Computed values

Calculations on two-layer AuI with r2SCAN+rVV10 (remark: this method failed a lab check: normal stiffness) yield a normal interface stiffness (Knn) of 37.7 GPa/nm.